With r2SCAN+rVV10, we obtain for hexagonal MoTaS4 [P-6m2, No. 187] a cell volume V (6 atoms) of 113.0 Å³ and a volume per atom of 18.83 Å³.
With MACE-MPA-0 (machine-learned potential), we obtain for trigonal ZnMnCa2O2SeS [P3m1, No. 156] a cell volume V of 304.6 Å³, a number of atoms in the cell of 16 and a volume per atom of 19.04 Å³.
Calculations on rhombohedral ZnMg3O4 [R3m, No. 160] with DFT (PBE) yield a cell volume V (hexagonal axes) of 471.6 Å³ and a number of formula units Z of 6.
With r2SCAN meta-GGA, we obtain for TmPt7Sb2 [I4/mmm] a cell volume V of 366.2 Å³ and a number of formula units Z of 2.
With r2SCAN meta-GGA, we obtain for monoclinic RhZr2 [C2/m, No. 12] a cell volume V of 713.2 Å³, a number of atoms in the cell of 36 and a volume per atom of 19.81 Å³.
Calculations on rhombohedral Ga3In2NAs4 [R3m, No. 160] with r2SCAN meta-GGA yield a cell volume V (hexagonal axes) of 668.5 Å³ and a number of formula units Z of 3.
With r2SCAN+rVV10, we obtain for orthorhombic ZnCuBr3 [C222, No. 21] a cell volume V of 511.0 Å³ and a number of formula units Z of 4.
With r2SCAN meta-GGA, we obtain for cubic HfAg3KS4 [P-43m, No. 215] a cell volume V (9 atoms) of 245.7 Å³ and a volume per atom of 27.30 Å³.
Calculations on cubic SnNi4Lu [F-43m, No. 216] with DFT (PBE) yield a cell volume V (Z = 4) of 343.7 Å³.
With PET-OMat-S (machine-learned potential), we obtain for tetragonal CoRuTiHf [P4mm, No. 99] a cell volume V (4 atoms) of 60.92 Å³.
With DFT (PBEsol), we obtain for orthorhombic Mo3V [Cmmm, No. 65] a cell volume V of 118.1 Å³ and a number of atoms in the cell of 8.
Calculations on monoclinic SnGe4 [C2/m, No. 12] with r2SCAN meta-GGA yield a cell volume V of 502.7 Å³ and a number of formula units Z of 4.
Calculations on orthorhombic AgFeO2 (silver ferrite) [Cmcm, No. 63] with DFT (PBE) yield a cell volume V of 202.5 Å³ and a number of atoms in the cell of 16.
With r2SCAN meta-GGA, we obtain for monoclinic FeHf3Si3 [C2/m, No. 12] a cell volume V (28 atoms) of 448.3 Å³.
Calculations on monoclinic La16Mo7O48S [Cm, No. 8] with HSE06 hybrid DFT yield a cell volume V of 2297 Å³, a number of formula units Z of 2 and a volume per atom of 15.95 Å³.
Calculations on orthorhombic Ni4HfScSi2 [Amm2, No. 38] with r2SCAN meta-GGA yield a cell volume V (16 atoms) of 214.8 Å³.
With r2SCAN meta-GGA, we obtain for rhombohedral Sn2Pb2S3Se [R-3m, No. 166] a cell volume V (hexagonal axes) of 630.5 Å³ and a number of formula units Z of 3.
With r2SCAN meta-GGA, we obtain for cubic GaRuFeTa [F-43m, No. 216] a cell volume V (16 atoms) of 218.7 Å³.
With r2SCAN meta-GGA, we obtain for A-type gadolinia a cell volume V of 71.00 Å³ and a number of formula units Z of 1.
Calculations on tetragonal PbOS [P4/nmm, No. 129] with PBE+D3(BJ) yield a cell volume V (Z = 2) of 104.3 Å³.
With r2SCAN meta-GGA, we obtain for tetragonal Cu2Mn5LiKAs5 [P4/nmm, No. 129] a cell volume V (28 atoms) of 534.2 Å³.
Calculations on Mg3Zn3SeO5 [R32] with MACE-MPA-0+D3(BJ) (machine-learned potential) yield a cell volume V (hexagonal axes, 36 atoms) of 471.7 Å³.
With DFT-LDA, we obtain for tetragonal GaAl2As2Bi [I-4m2, No. 119] a cell volume V (12 atoms) of 300.0 Å³.
With MACE-MPA-0 (machine-learned potential), we obtain for AlCo3Ge2 [P6/mmm] a cell volume V of 82.95 Å³ and a number of formula units Z of 1.